La₃Pt₂Si₄ in C2/m, No. 12 by r2SCAN meta-GGA => CIELAB lightness L* 70, CIELAB a* 3, CIELAB b* -2, CIELAB chroma C* 3
CaLa₂RuC₄ in C2/m, No. 12 by r2SCAN meta-GGA => CIELAB lightness L* 71, CIELAB a* 3, CIELAB b* 5, CIELAB chroma C* 5